Computed values

Ir₂Rh₆Zn (C2/m) by r²SCAN => V_zz at the Zn nucleus 0.60 ×10²¹ V/m², electric field gradient asymmetry η at the zinc nucleus 0.81, abs(C_Q) for Zn 1.77 MHz, max. NQR freq. (Zn) 0.483 MHz
CrMnMo (Imma) by r²SCAN => V_zz at the Mo nucleus -2.31 ×10²¹ V/m², electric field gradient asymmetry η at the molybdenum nucleus 0.86, abs(C_Q) for Mo 1.23 MHz, max. NQR freq. (Mo) 0.333 MHz, V_zz at the Cr nucleus 1.79 ×10²¹ V/m², electric field gradient asymmetry η at the chromium nucleus 0.61
Cl₄CsLi₃ (Cmcm) by r²SCAN => V_zz at the Cs nucleus 5.91 ×10²¹ V/m², electric field gradient asymmetry η at the cesium nucleus 0.04, abs(C_Q) for Cs 0.490 MHz, max. NQR freq. (Cs) 0.105 MHz
CrV3Se6 (R3) by r²SCAN => V_zz at the Cr nucleus 0.35 ×10²¹ V/m², electric field gradient asymmetry η at the chromium nucleus 0.00, abs(C_Q) for Cr 1.27 MHz, max. NQR freq. (Cr) 0.637 MHz
Ca₇Mn₅O₂₄SrTi₃ (Cm) by r2SCAN+U => V_zz at the Sr nucleus -4.20 ×10²¹ V/m², electric field gradient asymmetry η at the strontium nucleus 0.92, abs(C_Q) for Sr 31.0 MHz, max. NQR freq. (Sr) 4.80 MHz
AgMg₂Pt (Pmmm) by r²SCAN => V_zz at the Mg nucleus -0.14 ×10²¹ V/m², abs(C_Q) for Mg 0.669 MHz, max. NQR freq. (Mg) 0.201 MHz, V_zz at the Ag nucleus -1.32 ×10²¹ V/m², electric field gradient asymmetry η at the silver nucleus 0.64
VWCrRh9 (R3m) by r²SCAN => V_zz at the V nucleus -1.21 ×10²¹ V/m², electric field gradient asymmetry η at the vanadium nucleus 0.00, abs(C_Q) for V 1.52 MHz, max. NQR freq. (V) 0.326 MHz, V_zz at the W nucleus -5.42 ×10²¹ V/m², electric field gradient asymmetry η at the tungsten nucleus 0.00
CoHf₂Sb (P2₁/m) by r²SCAN => V_zz at the Co nucleus -4.82 ×10²¹ V/m², electric field gradient asymmetry η at the cobalt nucleus 0.04, abs(C_Q) for Co 49.0 MHz, max. NQR freq. (Co) 10.5 MHz, V_zz at the Sb nucleus -1.94 ×10²¹ V/m², electric field gradient asymmetry η at the antimony nucleus 0.25
Br₆CdRb₂Tl (P2₁/c) by r2SCAN+rVV10 => V_zz at the Rb nucleus 1.12 ×10²¹ V/m², electric field gradient asymmetry η at the rubidium nucleus 0.99, abs(C_Q) for Rb 3.62 MHz, max. NQR freq. (Rb) 2.08 MHz, V_zz at the Tl nucleus 2.29 ×10²¹ V/m², electric field gradient asymmetry η at the thallium nucleus 0.36
CuInSe₃Ti (Cmcm) by r²SCAN => V_zz at the Cu nucleus -0.24 ×10²¹ V/m², electric field gradient asymmetry η at the copper nucleus 0.74, abs(C_Q) for Cu 1.28 MHz, max. NQR freq. (Cu) 0.695 MHz, V_zz at the In nucleus -1.55 ×10²¹ V/m², electric field gradient asymmetry η at the indium nucleus 0.03
MoSe₁₀V₄ (R3m) by r2SCAN+rVV10 => V_zz at the Mo nucleus -7.34 ×10²¹ V/m², electric field gradient asymmetry η at the molybdenum nucleus 0.00, abs(C_Q) for Mo 3.91 MHz, max. NQR freq. (Mo) 1.17 MHz
MnZrTe3 (P21/m) by r2SCAN+rVV10 => V_zz at the Mn nucleus -1.31 ×10²¹ V/m², electric field gradient asymmetry η at the manganese nucleus 0.32, abs(C_Q) for Mn 10.5 MHz, max. NQR freq. (Mn) 3.08 MHz, V_zz at the Zr nucleus -5.23 ×10²¹ V/m², electric field gradient asymmetry η at the zirconium nucleus 0.57
CoO₂₄P₆Sb₃ (P1) by r2SCAN+U => V_zz at the Co nucleus 21.3 ×10²¹ V/m², electric field gradient asymmetry η at the cobalt nucleus 0.04, abs(C_Q) for Co 216 MHz, max. NQR freq. (Co) 46.3 MHz
FeNi₁₂Sn₃ (P4/mmm) by r²SCAN => V_zz at the Fe nucleus 0.75 ×10²¹ V/m², electric field gradient asymmetry η at the iron nucleus 0.00
Ca5Sb3O (I4/mcm) by r2SCAN+rVV10 => V_zz at the O nucleus -0.42 ×10²¹ V/m², electric field gradient asymmetry η at the oxygen nucleus 0.00, abs(C_Q) for O 0.260 MHz, max. NQR freq. (O) 0.078 MHz
AsCdCsS₃ (P2₁/c) by r2SCAN+rVV10 => V_zz at the As nucleus -19.9 ×10²¹ V/m², electric field gradient asymmetry η at the arsenic nucleus 0.39, abs(C_Q) for As 150 MHz, max. NQR freq. (As) 76.6 MHz
Ni₈Sn (I4/mmm) by r²SCAN => V_zz at the Sn nucleus 0.70 ×10²¹ V/m², electric field gradient asymmetry η at the tin nucleus 0.00
Bi₂Mg₂Y (P3̄m1) by r2SCAN+rVV10 => V_zz at the Bi nucleus -3.23 ×10²¹ V/m², electric field gradient asymmetry η at the bismuth nucleus 0.00, abs(C_Q) for Bi 33.0 MHz, max. NQR freq. (Bi) 5.50 MHz
Sb2AsS4Cl (C2/m) by r2SCAN+rVV10 => V_zz at the As nucleus -1.88 ×10²¹ V/m², electric field gradient asymmetry η at the arsenic nucleus 0.52, abs(C_Q) for As 14.1 MHz, max. NQR freq. (As) 7.36 MHz, V_zz at the Cl nucleus -5.17 ×10²¹ V/m², electric field gradient asymmetry η at the chlorine nucleus 0.78
Cu3Al (Pnma) by r²SCAN => V_zz at the Al nucleus -0.29 ×10²¹ V/m², electric field gradient asymmetry η at the aluminum nucleus 0.80, abs(C_Q) for Al 1.04 MHz, max. NQR freq. (Al) 0.284 MHz
Ga₂La (I4₁/amd) by r²SCAN => V_zz at the La nucleus -1.50 ×10²¹ V/m², electric field gradient asymmetry η at the lanthanum nucleus 0.00, abs(C_Q) for La 7.46 MHz, max. NQR freq. (La) 1.60 MHz, V_zz at the Ga nucleus 0.86 ×10²¹ V/m², electric field gradient asymmetry η at the gallium nucleus 0.87
AlBaS₄Sb (P2₁/m) by r2SCAN+rVV10 => V_zz at the Ba nucleus -5.37 ×10²¹ V/m², electric field gradient asymmetry η at the barium nucleus 0.99, abs(C_Q) for Ba 30.6 MHz, max. NQR freq. (Ba) 17.6 MHz, V_zz at the Al nucleus -1.65 ×10²¹ V/m², electric field gradient asymmetry η at the aluminum nucleus 0.22
Ga₉InMg₂ (P4/mmm) by r²SCAN => V_zz at the In nucleus 3.32 ×10²¹ V/m², electric field gradient asymmetry η at the indium nucleus 0.00, abs(C_Q) for In 62.0 MHz, max. NQR freq. (In) 10.3 MHz
F₁₂MgRb₂V₃ (C2/m) by r2SCAN+U => V_zz at the Rb nucleus 0.75 ×10²¹ V/m², electric field gradient asymmetry η at the rubidium nucleus 0.22, abs(C_Q) for Rb 2.43 MHz, max. NQR freq. (Rb) 1.22 MHz, V_zz at the Mg nucleus 0.59 ×10²¹ V/m², electric field gradient asymmetry η at the magnesium nucleus 0.59